Computed values

compound; symmetry; functional; result
Cs2RbNpO5; Immm; r2SCAN meta-GGA; "electrons per atom (filled shells, Cs 5p) 5.9; band centre from the valence band top (filled shells, Cs 5p) -7.62 eV; electrons per atom (filled shells, Rb 4p) 6.0; band centre from the valence band top (filled shells, Rb 4p) -9.89 eV; electrons per atom (filled shells, Np 6d) 1.8; band centre from the valence band top (filled shells, Np 6d) -3.11 eV"
Cs2ThBr4Cl2; C2/m; HSE06 hybrid DFT; computed band gap 5.38 eV
Hf6ON2; P-31m; r2SCAN meta-GGA; "shear modulus 110 GPa; Young's modulus 277 GPa; Poisson ratio 0.26; density 13.5 g/cm³; hydrostatic bulk modulus 189 GPa; universal anisotropy index 0.06"
copper metaborate CuB2O4; -; DFT (PBEsol); formation energy -1.96 eV/atom